DFT results

r2SCAN meta-GGA gives Ga$_2$Ag$_4$La in Cmmm, No. 65 a reflectivity (450 nm) of 55 %, a reflectivity (550 nm) of 62 %, a reflectivity (633 nm) of 62 % and a reflectivity (650 nm) of 63 %.